Compound & Symmetry & Functional & Remark & Result \\
\hline
Y2ScAlN4 & Cm & DFT (r2SCAN) & - & volume of the unit cell (16 atoms) 200.8 Å³ \\
Sr2Pd & Pa-3 & DFT (r2SCAN) & - & unit cell volume 431.6 Å³; number of atoms in the cell 12; volume per atom 35.97 Å³ \\
MgTiSeCl3 & P-3m1 & r2SCAN+U+rVV10 & - & cell volume V 270.1 Å³; number of formula units Z 2 \\
NaBiTi2O6 & R3 & hybrid DFT (HSE06) & - & unit cell volume (hexagonal axes) 351.3 Å³; number of atoms in the cell 30 \\
CsRbScTlCl6 & F-43m & rev-vdW-DF2 & - & unit cell volume 1329 Å³; number of atoms in the cell 40 \\
Cs2ZnSnSe4 & P2/c & r2SCAN+rVV10 & - & conventional cell volume 554.4 Å³; number of formula units Z 2 \\
SnSi3C2Ge2 & P3m1 & PET-MAD-S 1.6 (machine-learned potential) & - & volume of the unit cell 269.8 Å³; number of atoms in the cell 16 \\
FeC3 & Immm & DFT (r2SCAN) & - & volume of the unit cell (Z = 8) 297.9 Å³ \\
ScSbMn2O6 & R3 & PET-OMat-S (machine-learned potential) & not the ground state & unit cell volume (hexagonal axes, 30 atoms) 360.9 Å³ \\
KCd2BO3BrCl & R3 & MACE-MPA-0 (machine-learned potential) & - & volume of the conventional unit cell (hexagonal axes) 710.0 Å³; number of formula units Z 3; volume per atom 26.30 Å³ \\
CuSnO2 & P4mm & rev-vdW-DF2 & - & cell volume (4 atoms) 62.08 Å³ \\
Pd3Sn4 & C2/m & DFT-PBEsol & - & cell volume V (14 atoms) 282.5 Å³ \\
K2InCl3 & Immm & DFT (r2SCAN) & - & volume of the conventional unit cell 380.0 Å³; number of atoms in the cell 12; volume per atom 31.66 Å³ \\
Mg2GeSe4 & Pnma & vdW-DF2 & - & unit cell volume (28 atoms) 733.3 Å³; volume per atom 26.19 Å³ \\
TiSnF8 & P2/c & r2SCAN+rVV10 & - & unit cell volume 262.0 Å³; number of atoms in the cell 20 \\
La3Y2Bi4Sb & Imm2 & MACE-MPA-0 (machine-learned potential) & - & unit cell volume 693.2 Å³; number of formula units Z 2 \\
RbNaMgCdBi2 & Pmm2 & DFT-PBEsol & - & cell volume 197.8 Å³; number of formula units Z 1 \\
Rb2Cd2H4ClF & I4/mmm & PET-MAD-S 1.6 (machine-learned potential) & - & unit cell volume 354.1 Å³; number of atoms in the cell 20 \\
CrMn2Cu & Fm-3m & DFT (r2SCAN) & - & volume of the unit cell 215.0 Å³; number of atoms in the cell 16 \\
TaPtNi2 & P4/mmm & OFR2 & - & unit cell volume (4 atoms) 52.82 Å³; volume per atom 13.21 Å³ \\
Pb5PoS4 & Immm & r2SCAN+rVV10 & - & cell volume 565.2 Å³; number of formula units Z 2 \\
Hf2Nb2CN3 & P4mm & r2SCAN+rVV10 & - & unit-cell volume (8 atoms) 90.52 Å³ \\
YSeF & C2/m & DFT (r2SCAN) & - & unit cell volume 255.1 Å³; number of atoms in the cell 12 \\
Cs3K3CaBr8 & R-3m & r2SCAN+rVV10 & - & conventional cell volume (hexagonal axes) 1884 Å³; number of atoms in the cell 45 \\